Q: What does r2SCAN+rVV10 give for Sn3SeS2 [C2/c, No. 15]?
A: The solar absorptivity of the opaque material is 45 %, the fraction of daylight transmitted by a 10-nm-thick film is 12 %, the spectral width of the indefinite-permittivity range is 0.00 eV and the mean ε2 over 800–2500 nm (interband only, no Drude term) is 18.

Q: What does DFT (r2SCAN) give for RaAg6Se4 [I4/mmm, No. 139]?
A: The solar absorptivity of the opaque material is 71 %, the fraction of daylight transmitted by a 10-nm-thick film is 50 %, the spectral width of the indefinite-permittivity range is 0.00 eV and the mean ε2 over 800–2500 nm (interband only, no Drude term) is 3.9.

Q: What does DFT (r2SCAN) give for chromium mononitride [I4_1md, No. 109]?
A: The solar absorptivity of the opaque material is 46 %, the fraction of daylight transmitted by a 10-nm-thick film is 23 % and the mean ε2 over 800–2500 nm (interband only, no Drude term) is 44.

Q: What does DFT (r2SCAN) give for ZrCrB2 [Amm2, No. 38]?
A: The solar absorptivity of the opaque material is 43 %, the fraction of daylight transmitted by a 10-nm-thick film is 18 %, the spectral width of the indefinite-permittivity range is 0.00 eV and the mean ε2 over 800–2500 nm (interband only, no Drude term) is 47.

Task: estimate the DFT (r2SCAN) result for YbZn2P2 [P-3m1].
Answer: solar absorptivity of the opaque material 66 %, fraction of daylight transmitted by a 10-nm-thick film 52 %, spectral width of the indefinite-permittivity range 0.00 eV and mean ε2 over 800–2500 nm (interband only, no Drude term) 6.5

Task: estimate the r2SCAN+rVV10 result for PbEu2S3 [P-3m1, No. 164].
Answer: solar absorptivity of the opaque material 76 %, fraction of daylight transmitted by a 10-nm-thick film 70 %, spectral width of the indefinite-permittivity range 0.00 eV and mean ε2 over 800–2500 nm (interband only, no Drude term) 4.9

Q: What does DFT (r2SCAN) give for copper germanium sulphide [Imm2, No. 44]?
A: The solar absorptivity of the opaque material is 71 %, the fraction of daylight transmitted by a 10-nm-thick film is 58 %, the spectral width of the indefinite-permittivity range is 0.00 eV and the mean ε2 over 800–2500 nm (interband only, no Drude term) is 5.1.

Task: estimate the DFT (r2SCAN) result for NaCd4As3 [R-3m, No. 166].
Answer: solar absorptivity of the opaque material 61 %, fraction of daylight transmitted by a 10-nm-thick film 40 %, spectral width of the indefinite-permittivity range 0.00 eV and mean ε2 over 800–2500 nm (interband only, no Drude term) 3.7

Task: estimate the DFT (r2SCAN) result for SrAs2P [C2/m, No. 12].
Answer: solar absorptivity of the opaque material 64 %, fraction of daylight transmitted by a 10-nm-thick film 39 %, spectral width of the indefinite-permittivity range 0.00 eV and mean ε2 over 800–2500 nm (interband only, no Drude term) 2.5

Q: What does DFT (r2SCAN) give for NbCoZn2 [F-43m, No. 216]?
A: The solar absorptivity of the opaque material is 41 %, the fraction of daylight transmitted by a 10-nm-thick film is 14 % and the mean ε2 over 800–2500 nm (interband only, no Drude term) is 37.

Q: What does DFT (r2SCAN) give for BaAl2GeSi [P3m1, No. 156]?
A: The solar absorptivity of the opaque material is 58 %, the fraction of daylight transmitted by a 10-nm-thick film is 32 %, the spectral width of the indefinite-permittivity range is 0.00 eV and the mean ε2 over 800–2500 nm (interband only, no Drude term) is 7.0.

Task: estimate the DFT (r2SCAN) result for CaNiAs [P-6m2, No. 187].
Answer: solar absorptivity of the opaque material 49 %, fraction of daylight transmitted by a 10-nm-thick film 51 %, spectral width of the indefinite-permittivity range 0.58 eV and mean ε2 over 800–2500 nm (interband only, no Drude term) 13